DFT results

With r²SCAN+U, we obtain for CoSbO4 (space group Cmmm) a net magnetic moment μ of 0.00 μ_B/atom.